- intermetallic MgZrRh (P4/nmm, No. 129): DFT (r2SCAN) cell volume V (Z = 2) 109.1 Å³, volume per atom 18.19 Å³
- MgBH2F2(BF4) (P1, No. 1): DFT (r2SCAN) unit cell volume (11 atoms) 127.2 Å³
- Rh2Ir7HgSn8Bi2 (R-3m): DFT (r2SCAN) cell volume V (hexagonal axes, Z = 6) 2494 Å³
- MnCo2Zn (P4/mmm): DFT (r2SCAN) volume of the conventional unit cell (4 atoms) 46.32 Å³